Calculated properties

compound & symmetry & case & functional & remark & result \\
\hline
BaPdSiGe2 & I4mm & - & r²SCAN+SOC & - & formation enthalpy -0.55 eV/atom \\
CsMgH3 & R-3m & - & DFT (r2SCAN) & - & B/G 1.24; longitudinal speed of sound 4.03 km/s; S-wave velocity V_S 2.51 km/s; average elastic wave velocity v_m 2.77 km/s; Debye temperature θ_D 323 K; amorphous limit of the lattice thermal conductivity 0.77 W m⁻¹ K⁻¹ \\
FLaO₃Se & P2₁/m, #11 & electron transport & r²SCAN + SOC & - & peak relaxation-time-normalized power factor at 300 K 12 ×10¹⁰ W/(m K² s); peak relaxation-time-normalized power factor at 600 K 23 ×10¹⁰ W/(m K² s); peak relaxation-time-normalized power factor at 900 K 28 ×10¹⁰ W/(m K² s) \\
TaBSe & R-3m & sheet, 1 layer & HSEsol & - & D(E) averaged from about 0.2 eV below to about 0.2 eV above E_F 0.156 states/eV per atom \\
B₃LaMgO₇ & Cmme, #67 & - & DFT (r2SCAN) & - & closest B–O contact distance 1.40 Å; closest Mg–O contact distance 1.97 Å; closest La–O contact distance 2.50 Å \\
CdC₄N₂H₄Cl₂ & C2/m, #12 & missing Cd atom & r²SCAN+rVV10 with HSE06 band edges & further charges may be stable & (−2/−1) charge transition level above the VBM 1.81 eV; (−2/−1) charge transition level below the CBM 2.03 eV \\
Cs2NiMnS4 & Fddd & - & hybrid DFT (HSE06) & - & calculated band gap 0.00 eV \\
Pt₇Si₄Y₃ & C2/m, #12 & - & DFT (r2SCAN) & - & total DOS at the Fermi energy calculated with SOC 0.34 per eV per atom; atomization energy per atom with SOC 5.93 eV/atom \\